compound  symmetry  functional  minimum palladium–aluminum bond distance d_min [Å]  minimum palladium–tellurium bond distance d_min [Å]
Pd8Al2Te  C2/m  r²SCAN  2.45  2.67